First-principles data

Q: What does r2SCAN give for D03 Fe₃Ga [Fm-3m, cubic]?
A: The local magnetic moment on Ga is -0.09 μB.

Q: What does r2SCAN give for Ac₂AgO₄ [I4/mmm, tetragonal]?
A: The wavelength of the reflectance dip is 560 nm and the R_min at the reflectivity dip is 6 %.

Q: What does r2SCAN give for Pt₃Sb₂Sr [C2/m, monoclinic]?
A: The E_form is -0.73 eV atom⁻¹.

Task: estimate the r2SCAN result for Al₆HfTa [P4/mmm, tetragonal].
Answer: shear elastic modulus 107 GPa, Young's modulus of elasticity 251 GPa, Poisson's ratio 0.17, density 6.64 g/cm3, modulus of hydrostatic compression 128 GPa and universal elastic anisotropy (AU) 0.28

Task: estimate the r2SCAN result for MgRhSc₃ [C2/m, monoclinic].
Answer: Sc 3d partial density of states at the Fermi level per eV per Sc atom 0.73 and Rh 4d partial density of states at the Fermi level per eV per Rh atom 0.36

Task: estimate the r²SCAN+rVV10 result for the (0001) surface of Ba6CoSc2Ta3O18 [P-6m2] (no spin) (remark: may be polar).
Answer: surface energy 1.93 J m⁻²

Q: What does r²SCAN+rVV10 give for Ga₂Na₂S₃ [C2/m, monoclinic]?
A: The density is 3.20 g/cm3, the decomposition energy ΔEd (compound minus competing phases) is -41 meV atom⁻¹ and the cohesive energy is 3.61 eV atom⁻¹.

Q: What does HSE06 give for the (1 0 1) facet of CoGaZr₄ [P4/mcc, tetragonal] (film 6.2 angstroms in thickness) (remark: doubtful: it includes the strain energy of another functional's geometry)?
A: The surface energy is 1.73 J m⁻².

Task: estimate the AFQMC on cohesion (with the RPA's size correction) result for BeCa₂N₂ [C2/m, monoclinic].
Answer: AFQMC cohesive energy 4.41 eV atom⁻¹ and proportion of the cohesion energy arising from correlation effects 41 %

Task: estimate the r2SCAN result for BaLa₂MnS₅ [I4/mcm, tetragonal].
Answer: S c-axis RMS displacement at 298 K 0.107 Å and rms thermal displacement of S atoms normal to the c axis at 298 K 0.109 Å

Task: estimate the r²SCAN + SOC result for hole carriers in Ag₃Al₂InSe₆ [I-4, tetragonal] (remark: The undoped crystal's own electrons and holes change the coefficient by 10 μV/K or more up to 10¹⁸ per cm³ at 900 K, and the second set's often at heavier doping and lower temperature too. Those values hang on the gap, and on giving electrons and holes the same relaxation time. r2SCAN usually makes a gap too narrow. HSE06 gives these bands a gap of 1.75 eV).
Answer: thermopower S with 1e+18 carriers/cm³ at 900 K 728 μV K⁻¹, thermopower S with 1e+19 carriers/cm³ at 900 K 543 μV K⁻¹, thermopower S with 1e+20 carriers/cm³ at 900 K 347 μV K⁻¹ and thermopower S with 1e+21 carriers/cm³ at 900 K 163 μV K⁻¹

Q: What does r2SCAN give for GeNb₃Si₂Ti₃ [P-62m, hexagonal]?
A: The bare plasma frequency ωpl is 2.13 eV, the Fermi velocity vF (rms) is 2.23 ×10⁵ m/s, the ρ0 × λ is 25.4 ×10⁻¹⁶ Ω m², the lowest free-carrier plasma energy is 1.94 eV, the maximum Drude plasma frequency is 2.22 eV and the resistivity–mean free path product along the best axis is 23.3 ×10⁻¹⁶ Ω m².

Q: What does PBEsol give for KLiTe [P6₃/mmc, hexagonal]?
A: The hole eff. mass (directional harmonic avg.) is 0.542 mₑ, the GH is 14.05 GPa, the Young's modulus E in the Hill approximation is 34.03 GPa, the C11 is 48.67 GPa and the C12 is 12.98 GPa.

Q: What does r2SCAN give for LiPRu [P4/nmm, tetragonal]?
A: The logarithmic moment ω_log of the Eliashberg spectral function at the r2SCAN level is 19.9 meV and the r2SCAN-calculated λ × mean-squared phonon energy is 183 meV².

Task: estimate the r²SCAN+rVV10 result for a film of TiAl(101) on Sb₂Te₂Se(0001).
Answer: minimum distance across the interface d_min 2.70 Å and interfacial dipole 0.221 eV

Task: estimate the PBEsol result for Hg3MgSeTe3 [Pmm2].
Answer: minimum optical phonon frequency ω_min at the Γ point (imaginary modes negative) 19.61 1/cm

Task: estimate the r²SCAN with HSE06 band edges result for oxygen-site chlorine (Cl_O) in Ga₂O₄Sr [P2₁/c, monoclinic] (reduced coordinates (0.15, 0.24, 0.08), position 4e).
Answer: (1−/1+) CTL above the VBM 4.16 eV and (1−/1+) CTL below the CBM 0.77 eV

Q: What does PBEsol+DMFT give for PbCu2O3 [Cmmm]?
A: The long-time d-shell moment in the paramagnet (maximum over sites) is 0.788 μB and the largest instantaneous d-electron local moment is 0.921 μB.

Task: estimate the HSE06 result for K₂Np₃O₁₂V [C2/m, monoclinic].
Answer: calculated band gap Eg 2.67 eV

Task: estimate the PET-MAD-S 1.6+D3(BJ) (machine-learned potential) result for KMg4Sb3 [P4/mmm].
Answer: minimum optical phonon frequency ω_min at the Γ point (imaginary modes negative) 60.74 1/cm

Task: estimate the r2SCAN result for CCdTi₂ [P6₃/mmc, hexagonal].
Answer: wavelength of the reflectance dip 560 nm and R_min at the reflectivity dip 40 %

Task: estimate the WC result for AuNbTi₂ [P4/mmm, tetragonal].
Answer: D(E) averaged from about 0.2 eV below to about 0.2 eV above EF 1.115 states/eV per atom and mean Fermi velocity ⟨vF⟩ 3.150 10⁵ m/s

Q: What does r2SCAN give for BaCuGaGe₂ [I-4m2, tetragonal]?
A: The average volume per atom is 21.1 A^3/atom.

Q: What does r2SCAN give for Mg3SnN [Pm-3m]?
A: The Sn 5s partial density of states at the Fermi level per eV per Sn atom is 0.025, the Sn 5p partial density of states at the Fermi level per eV per Sn atom is 2.18 and the N 2p partial density of states at the Fermi level per eV per N atom is 0.46.